orthorhombic CaMgIn in Pnma, orthorhombic by r2SCAN meta-GGA => formation energy -0.41 eV per atom
tetragonal CsKNa2Se2 in P4mm, tetragonal by r2SCAN+rVV10 => calculated band gap 2.51 eV
a-Zr0.64Si0.36O2 by r2SCAN+rVV10 (remark: a learned potential made the glass) => density 4.367 g/cm³, Young's modulus 111.605 GPa, mean coordination of the cations 5.510, mean bond length 2.002 Å, formation energy -3.380 eV/atom
orthorhombic IrPSe in Pca21, orthorhombic by r2SCAN meta-GGA => hole mass (along a) 0.52 m_e, hole mass (along c) 0.96 m_e, hole mass (along b) 1.1 m_e
K2VO2F3 in Pnma by r2SCAN meta-GGA => elastic constant (C44) 19.9 GPa, elastic constant (C55) 25.7 GPa, elastic constant (C66) 15.9 GPa
orthorhombic Fe4AsP in Imma, orthorhombic by rev-vdW-DF2 (remark: not the ground state) => magnetic moment 0.92 μB per atom
tetragonal LaIr4Zn8 in I4/mmm, tetragonal by r2SCAN meta-GGA => colour CIELAB (L*) 72, colour CIELAB (a*) 9, colour CIELAB (b*) 1, colour CIELAB (C*) 9
tetragonal PmCuOS in P4/nmm, tetragonal by r2SCAN meta-GGA (remark: 4f levels left out) => energy above hull 11 meV/atom, density 6.64 g/cm³
monoclinic Na2PuGeSe4 in P2/m, monoclinic by HSE06 hybrid DFT => calculated least direct gap 0.72 eV
orthorhombic MgNiGe2 in Cmcm, orthorhombic by HSE06 hybrid DFT => calculated band gap 0.00 eV
tetragonal La2Ni3AgSb4 in P-4m2, tetragonal by r2SCAN meta-GGA => interband ε2 (3 eV) 12, interband ε2 (5 eV) 8.8
Fm-3m KCl(100) on R-3m KPrS2(10-14) by r2SCAN+rVV10 => work of separation 0.599 J/m², shortest distance across 3.04 Å, interface dipole -0.851 eV